DFT results

DFT-PBE predicts that Fe2Co3Ni3 (P-4m2) has a unit cell volume of 88.63 Å³ and a number of formula units Z of 1.

DFT-PBE gives Hf2CoNi3Si4 (C222, orthorhombic) a unit-cell volume of 271.7 Å³ and a number of formula units Z of 2.

r²SCAN+rVV10 gives Na2CaSe2 (Pbcn, orthorhombic) a cell volume of 561.8 Å³ and a number of atoms in the cell of 20.

DFT-PBE predicts that LuYAu2Bi4 (P4mm) has a conventional cell volume (8 atoms) of 210.3 Å³ and a volume per atom of 26.29 Å³.

DFT (r2SCAN) gives MgNb2N4 (P41212, tetragonal) a unit cell volume of 345.8 Å³ and a number of formula units Z of 4.

DFT-PBE predicts that LaPd2Ge2 (I4/mmm, tetragonal) has a unit cell volume (10 atoms) of 198.2 Å³.

DFT (r2SCAN) predicts that BaMn2Sn2 (I4/mmm, tetragonal) has a unit-cell volume of 265.8 Å³, a number of atoms in the cell of 10 and a volume per atom of 26.58 Å³.

PET-OMat-S (machine-learned potential) gives Y4Zn4AlPb (P4/m, tetragonal) a unit cell volume (10 atoms) of 226.6 Å³ and a volume per atom of 22.66 Å³.

DFT (r2SCAN) gives RbPbF3 (R3c, rhombohedral) a volume of the conventional unit cell (hexagonal axes) of 615.9 Å³ and a number of atoms in the cell of 30.

DFT-PBE predicts that HfFeSb (F-43m, cubic) has a unit cell volume (Z = 4) of 230.5 Å³ and a volume per atom of 19.21 Å³.

MACE-MPA-0 (machine-learned potential) gives KLaSn2O6 (P4/mmm, tetragonal) a unit cell volume of 138.2 Å³, a number of formula units Z of 1 and a volume per atom of 13.81 Å³.

DFT (r2SCAN) predicts that GaTaO4 (I41md, tetragonal) has a conventional cell volume (24 atoms) of 260.4 Å³ and a volume per atom of 10.85 Å³.